| crystal | space group | method | result |
|---|---|---|---|
| Nd3CuSnSe7 | P63 | r2SCAN+rVV10 | in-plane (ab) electron effective mass 1.2 mₑ; electron effective mass m_e* along the c direction 0.44 mₑ |
| monoclinic Hg2BiK3O6 | No. 12 | r2SCAN meta-GGA | electron effective mass at 4° from [10−1] 0.39 mₑ; effective electron mass in the b direction 0.80 mₑ; electron effective mass at 2° from [101] 0.83 mₑ |
| monoclinic ZnCu2SiSe3S | No. 8 | r2SCAN meta-GGA | effective electron mass in the b direction 0.16 mₑ; effective electron mass at 6° to the a direction 0.16 mₑ; electron effective mass m_e* at 6° from the (001) normal 0.19 mₑ |
| monoclinic Mg5CuCl12 | No. 12 | r2SCAN+rVV10 | effective electron mass in the b direction 7.7 mₑ |
| rhombohedral PuY3Tl4Se8 | No. 166 | r2SCAN+rVV10 | in-plane (ab) electron effective mass 7.6 mₑ |
| monoclinic WGd2NaO6 | No. 12 | r2SCAN+U | electron effective mass m_e* at 19° from the (001) normal 4.4 mₑ; effective electron mass in the b direction 5.4 mₑ; effective electron mass at 19° to the a direction 8.6 mₑ |
| CsOH | Pnma | r2SCAN meta-GGA | effective electron mass in the b direction 0.49 mₑ; m_e* along a 0.55 mₑ; electron effective mass m_e* along the c direction 1.2 mₑ |
| BaPuTiO6 | P-31c | r2SCAN meta-GGA | in-plane (ab) electron effective mass 11 mₑ |
| monoclinic RuCoCsCl6 | No. 5 | r2SCAN+U+rVV10 | electron effective mass perpendicular to the bc plane 11 mₑ |
| beta-magnesium sulfate | - | r2SCAN meta-GGA | m_e* along a 0.48 mₑ; electron effective mass m_e* along the c direction 0.51 mₑ; effective electron mass in the b direction 0.57 mₑ |
| C17H17N3Zn | C2/c | r2SCAN+rVV10 | electron effective mass in a direction tilted 20 degrees from the c axis 3.2 mₑ; m_n* at 20° to the bc-plane normal 12 mₑ; effective electron mass in the b direction 19 mₑ |
| trigonal CdTlNaCl6 | No. 163 | r2SCAN+rVV10 | in-plane (ab) electron effective mass 0.88 mₑ; electron effective mass m_e* along the c direction 0.93 mₑ |
| tetragonal IrRb4O4 | No. 87 | r2SCAN meta-GGA | electron effective mass m_e* along the c direction 39 mₑ |
| orthorhombic Dy3NS3 | No. 62 | r2SCAN meta-GGA | effective electron mass in the b direction 0.26 mₑ; electron effective mass m_e* along the c direction 0.90 mₑ; m_e* along a 1.2 mₑ |
| triclinic Ag2SeBr8 | No. 2 | r2SCAN+rVV10 | electron effective mass at 13° from [11−1] 0.33 mₑ; electron effective mass at 18° from [1−1−1] 1.9 mₑ; electron effective mass at 8° from [101] 3.5 mₑ |
| triclinic C16H12O5 | No. 2 | r2SCAN+rVV10 | m_e* at 9° from the (010) plane normal 1.9 mₑ; m_e* along a 2.2 mₑ |
| tetragonal VTiSr3O7 | No. 107 | r2SCAN+U | in-plane (ab) electron effective mass 1.6 mₑ; electron effective mass m_e* along the c direction 2.6 mₑ |
| tetragonal C20H20S4Sn | No. 82 | r2SCAN+rVV10 | in-plane (ab) electron effective mass 2.7 mₑ; electron effective mass m_e* along the c direction 3.5 mₑ |
| orthorhombic Zn3LaAs3 | No. 62 | r2SCAN meta-GGA | electron effective mass m_e* along the c direction 0.27 mₑ; effective electron mass in the b direction 0.29 mₑ; m_e* along a 0.58 mₑ |
| C4H4O4Br2 | C2/c | r2SCAN+rVV10 | electron effective mass m_e* at 13° from the (001) normal 1.9 mₑ; effective electron mass at 13° to the a direction 3.1 mₑ; effective electron mass in the b direction 11 mₑ |
| monoclinic Sc3LiNa2Se6 | No. 12 | r2SCAN meta-GGA | effective electron mass in the b direction 0.60 mₑ; m_e* along a 0.60 mₑ; out-of-plane (⊥ ab) electron effective mass m* 1.1 mₑ |
| monoclinic SnIn2Br2Cl2 | No. 12 | r2SCAN+rVV10 | effective electron mass in the b direction 0.34 mₑ; electron effective mass in a direction tilted 16 degrees from the c axis 0.54 mₑ; m_n* at 16° to the bc-plane normal 1.4 mₑ |
| rhombohedral ScLiCs2Cl6 | No. 166 | r2SCAN+rVV10 | in-plane (ab) electron effective mass 5.2 mₑ |
| rhombohedral thallium arsenic selenide (Tl3AsSe3) | No. 160 | r2SCAN+rVV10 | in-plane (ab) electron effective mass 0.34 mₑ; electron effective mass m_e* along the c direction 0.31 mₑ |